Simulation summary

When TlAgCa2Cl6 (space group R3) is calculated with r2SCAN+rVV10, the mean Bader atomic volume of thallium is 32.3 Å^3, the mean Bader atomic volume of silver is 21.6 Å^3, the mean Bader atomic volume of calcium is 13.1 Å^3 and the mean Bader atomic volume of chlorine is 32.2 Å^3.
We ran r2SCAN+U on ZnInMoO4 (space group Imma) and found that its mean Bader atomic volume of zinc is 11.5 Å^3, its mean Bader atomic volume of indium is 11.2 Å^3, its mean Bader atomic volume of molybdenum is 12.1 Å^3 and its mean Bader atomic volume of oxygen is 12.9 Å^3.